TiTa₃Nb₄ intermetallic (space group P4/mmm, No. 123)
functional: r²SCAN
mean Bader charge (Ti): 0.95 e
mean Bader charge (Ta): -0.25 e
mean Bader charge (Nb): -0.05 e

shandite Rh3Sn2S2 (space group R-3m)
functional: r²SCAN
mean Bader charge (Rh): -0.16 e
mean Bader charge (Sn): 0.85 e
mean Bader charge (S): -0.60 e

Ag4ZnGa5 (space group C2/m)
functional: r²SCAN
mean Bader charge (Ag): -0.18 e
mean Bader charge (Zn): 0.20 e
mean Bader charge (Ga): 0.11 e

sodium cadmium fluoride Na₆CdF₁₂ (space group R3̄, No. 148)
functional: r²SCAN
mean Bader charge (Na): 0.91 e
mean Bader charge (Cd): 1.63 e
mean Bader charge (F): -0.59 e

potassium lithium molybdenum chloride K₂LiMoCl₆ (space group R3̄m, No. 166)
functional: r2SCAN+U+rVV10
mean Bader charge (K): 0.90 e
mean Bader charge (Li): 0.91 e
mean Bader charge (Mo): 1.73 e
mean Bader charge (Cl): -0.74 e

Ba₂PdGa₃ intermetallic (space group Fmmm, No. 69)
functional: r²SCAN
mean Bader charge (Ba): 1.23 e
mean Bader charge (Pd): -0.99 e
mean Bader charge (Ga): -0.49 e

Fe2C (space group Pnnm)
functional: r²SCAN
mean Bader charge (Fe): 0.63 e
mean Bader charge (C): -1.27 e

sodium indium uranium bromide NaIn₂UBr₆ (space group R3, No. 146)
functional: r2SCAN+U
mean Bader charge (Na): 0.88 e
mean Bader charge (In): 0.75 e
mean Bader charge (U): 2.02 e
mean Bader charge (Br): -0.74 e

BaPdNpTe3 (space group P21/m)
functional: r2SCAN+rVV10
mean Bader charge (Ba): 1.39 e
mean Bader charge (Pd): -0.25 e
mean Bader charge (Np): 1.65 e
mean Bader charge (Te): -0.93 e

calcium platinum antimonide Ca₈Pt₂Sb (space group C2/m, No. 12)
functional: r²SCAN
mean Bader charge (Ca): 1.18 e
mean Bader charge (Pt): -3.52 e
mean Bader charge (Sb): -2.41 e

potassium protactinium plutonium telluride K₄Pa₃PuTe₈ (space group R3̄m, No. 166)
functional: r2SCAN+rVV10
mean Bader charge (K): 0.79 e
mean Bader charge (Pa): 1.77 e
mean Bader charge (Pu): 1.47 e
mean Bader charge (Te): -1.24 e

K₂Cl₃F₆ (space group P1̄, No. 2)
functional: r²SCAN
mean Bader charge (K): 0.92 e
mean Bader charge (Cl): 0.51 e
mean Bader charge (F): -0.56 e

Mg₄In₂Bi intermetallic (space group I4̄2d, No. 122)
functional: r²SCAN
mean Bader charge (Mg): 1.40 e
mean Bader charge (In): -1.80 e
mean Bader charge (Bi): -2.01 e

La₃Mg₂Zn₉ intermetallic (space group Immm, No. 71)
functional: r²SCAN
mean Bader charge (La): 1.34 e
mean Bader charge (Mg): 1.44 e
mean Bader charge (Zn): -0.77 e

C₁₀H₇Cu₃I₂N₂S (space group C2/m, No. 12)
functional: r2SCAN+rVV10
mean Bader charge (Cu): 0.46 e
mean Bader charge (C): 0.18 e
mean Bader charge (N): -1.31 e
mean Bader charge (H): 0.07 e
mean Bader charge (S): -0.21 e
mean Bader charge (I): -0.43 e

sodium europium magnesium antimonide Na₂EuMgSb₂ (space group Pmc2₁, No. 26)
functional: r2SCAN+rVV10
mean Bader charge (Na): 0.81 e
mean Bader charge (Eu): 1.26 e
mean Bader charge (Mg): 1.50 e
mean Bader charge (Sb): -2.19 e

V₄Pt₂CN (space group P3̄m1, No. 164)
functional: r²SCAN
mean Bader charge (V): 1.38 e
mean Bader charge (Pt): -1.00 e
mean Bader charge (C): -1.78 e
mean Bader charge (N): -1.75 e

nickel manganese germanide Ni₂MnGe (space group P4/mmm, No. 123)
functional: r²SCAN
mean Bader charge (Ni): -0.28 e
mean Bader charge (Mn): 0.71 e
mean Bader charge (Ge): -0.14 e

mercury protactinium fluoride HgPa₂F₉ (space group P6/mmm, No. 191)
functional: r²SCAN
mean Bader charge (Hg): 0.07 e
mean Bader charge (Pa): 3.18 e
mean Bader charge (F): -0.71 e

titanium nickel silicide Ti₂NiSi₂ (space group C2/m, No. 12)
functional: r²SCAN
mean Bader charge (Ti): 1.34 e
mean Bader charge (Ni): -0.95 e
mean Bader charge (Si): -0.87 e

chromium titanium telluride CrTi₄Te₈ (space group C2/m, No. 12)
functional: r2SCAN+rVV10
mean Bader charge (Cr): 0.94 e
mean Bader charge (Ti): 1.45 e
mean Bader charge (Te): -0.84 e

dysprosium nickel boride DyNiB₄ (space group I4/mmm, No. 139)
functional: r²SCAN
mean Bader charge (Dy): 1.78 e
mean Bader charge (Ni): -0.10 e
mean Bader charge (B): -0.42 e

Sr2Sb2Se5 (space group Ima2)
functional: r2SCAN+rVV10
mean Bader charge (Sr): 1.54 e
mean Bader charge (Sb): 0.97 e
mean Bader charge (Se): -1.00 e

hydroxylborite (Mg₃(BO₃)(OH)₃)
functional: r²SCAN
mean Bader charge (Mg): 1.76 e
mean Bader charge (H): 0.53 e
mean Bader charge (B): 2.41 e
mean Bader charge (O): -1.55 e

C₇H₅CuN₄S (space group P2₁/c, No. 14)
functional: r2SCAN+rVV10
mean Bader charge (Cu): 0.67 e
mean Bader charge (C): 0.14 e
mean Bader charge (N): -0.47 e
mean Bader charge (H): 0.07 e
mean Bader charge (S): -0.08 e

MgSnTeO₆ (space group P321, No. 150)
functional: r²SCAN
mean Bader charge (Mg): 1.78 e
mean Bader charge (Sn): 2.61 e
mean Bader charge (Te): 3.46 e
mean Bader charge (O): -1.31 e

scandium cobalt germanide ScCo₆Ge₄ (space group P6̄m2, No. 187)
functional: r²SCAN
mean Bader charge (Sc): 1.62 e
mean Bader charge (Co): -0.12 e
mean Bader charge (Ge): -0.23 e

platinum germanide Pt₃Ge (space group I4/mcm, No. 140)
functional: r²SCAN
mean Bader charge (Pt): -0.30 e
mean Bader charge (Ge): 0.89 e

CaPdSn4 (space group P21/m)
functional: r²SCAN
mean Bader charge (Ca): 1.39 e
mean Bader charge (Pd): -0.85 e
mean Bader charge (Sn): -0.13 e

rhodium ruthenium fluoride RhRuF₆ (space group R3̄, No. 148)
functional: r²SCAN
mean Bader charge (Rh): 1.67 e
mean Bader charge (Ru): 1.91 e
mean Bader charge (F): -0.60 e

Cs2Au2VTe4 (space group C222)
functional: r2SCAN+rVV10
mean Bader charge (Cs): 0.77 e
mean Bader charge (Au): -0.33 e
mean Bader charge (V): 1.19 e
mean Bader charge (Te): -0.52 e

Cs2NaCuCl6 (space group Fm-3m)
functional: r2SCAN+rVV10
mean Bader charge (Cs): 0.87 e
mean Bader charge (Na): 0.88 e
mean Bader charge (Cu): 1.18 e
mean Bader charge (Cl): -0.63 e